DFT results

When TaMoOsP₂ (space group P6₃mc, no. 186) is calculated with DFT-PBE, the magnetic moment is 0.0 μB per atom.
We ran DFT (r2SCAN) on AgTiF₅ (space group Imma, no. 74) and found that its magnetic moment is 0.0 μB per atom.